First-principles data

We ran DFT-HSE06 on Mg on Ga's site in hexagonal InGaO3 (P63/mmc) and found that its (+/0) level relative to the valence band maximum is 0.69 eV, its (+/0) level's depth below the conduction band minimum is 2.59 eV, its (0/-) level relative to the valence band maximum is 0.88 eV and its (0/-) level's depth below the conduction band minimum is 2.40 eV. When trigonal Mn6N (P-31m, No. 162) (biaxial ε∥ = +1.6%, (0001) plane) is calculated with DFT-r2SCAN (remark: without LO-TO splitting), the top zone-centre optical mode is 654 cm⁻¹.